Q: What does r2SCAN+D3(BJ) give for Hf2TiTe6 [C2/m]?
A: The unit cell volume is 548.5 Å³, the number of atoms in the cell is 18 and the volume per atom is 30.47 Å³.

Task: estimate the r2SCAN+rVV10 result for NaLiAl2Te4 [I-42m].
Answer: unit cell volume 505.1 Å³ and number of formula units Z 2

Task: estimate the PBE result for NiBeP [Pnma].
Answer: unit cell volume (12 atoms) 138.8 Å³

Task: estimate the HISS+SOC result for Ag1 Cu1 Fr2 Te4 Ti1 [C222, orthorhombic].
Answer: unit cell volume 644.9 Å³ and number of formula units Z 2

Q: What does r²SCAN give for SrSc2F8 [I-42m]?
A: The unit cell volume is 312.4 Å³ and the number of formula units Z is 2.

Task: estimate the PBEsol+D3(BJ) result for Hg3 Se1 Te2 [I-4m2, tetragonal].
Answer: unit cell volume (12 atoms) 382.6 Å³

Task: estimate the r²SCAN result for Cd1 K1 Li1 O2 [C2/m, monoclinic].
Answer: unit cell volume (20 atoms) 292.4 Å³ and volume per atom 14.62 Å³

Q: What does rev-vdW-DF2 give for B2 N3 Sc1 [R-3c, rhombohedral]?
A: The unit cell volume (hexagonal axes, 36 atoms) is 360.1 Å³.

Q: What does MACE-MPA-0 (machine-learned potential) give for Ge1 Sc2 Te1 [P6_3/mmc, hexagonal]?
A: The unit cell volume is 187.2 Å³ and the number of atoms in the cell is 8.

Q: What does PBEsol give for Al8 Cr1 [I4/mmm, tetragonal]?
A: The unit cell volume (18 atoms) is 278.1 Å³.

Q: What does PBE give for Cu2 Ti1 V1 [Pmm2, orthorhombic]?
A: The unit cell volume is 54.47 Å³ and the number of formula units Z is 1.

Task: estimate the r2SCANh result for Bi3 O6 Sc1 [R-3, rhombohedral].
Answer: unit cell volume (hexagonal axes, Z = 6) 962.4 Å³

Q: What does PET-MAD-S 1.6 (machine-learned potential) give for Al1 Cu1 [P-6m2, hexagonal]?
A: The unit cell volume (2 atoms) is 26.62 Å³.

Task: estimate the r²SCAN result for Cr2MnAl [Immm].
Answer: unit cell volume 111.4 Å³ and number of formula units Z 2

Q: What does r2SCAN+rVV10 give for Ba3 O8 V2 [R-3m, rhombohedral]?
A: The unit cell volume (hexagonal axes, 39 atoms) is 609.6 Å³.

Task: estimate the r2SCAN+U result for Al2 Mg1 Mn1 O6 [R3, rhombohedral].
Answer: unit cell volume (hexagonal axes, Z = 3) 269.7 Å³

Q: What does BEEF-vdW give for Cd3 Sn1 Zn2 [P4/mmm, tetragonal]?
A: The unit cell volume (Z = 1) is 133.4 Å³.

Q: What does PBEsol give for Rh2AgSn2 [P4/mbm]?
A: The unit cell volume is 173.1 Å³, the number of atoms in the cell is 10 and the volume per atom is 17.31 Å³.

Task: estimate the r2SCAN+rVV10 result for Fr1 Gd1 Se3 Zn1 [Cmcm, orthorhombic].
Answer: unit cell volume (Z = 4) 739.2 Å³ and volume per atom 30.80 Å³

Task: estimate the r²SCAN result for Mg1 Sc8 Zr2 [C2/m, monoclinic].
Answer: unit cell volume 538.6 Å³ and number of formula units Z 2

Task: estimate the bond-order (force field) result for Cd3 Se2 Te1 [P3m1, trigonal].
Answer: unit cell volume 177.3 Å³ and number of atoms in the cell 6

Task: estimate the r2SCAN+U+rVV10 result for Cl5 Mn1 Pb1 Tl1 [C2/c, monoclinic].
Answer: unit cell volume (Z = 4) 989.1 Å³ and volume per atom 30.91 Å³

Q: What does r2SCAN+U give for Ca3 Fe1 O8 Si2 [Pmc2_1, orthorhombic]?
A: The unit cell volume (Z = 2) is 360.4 Å³.

Task: estimate the HSE06 result for K1 Se2 Sm1 [R-3m, rhombohedral].
Answer: unit cell volume (hexagonal axes, 12 atoms) 374.7 Å³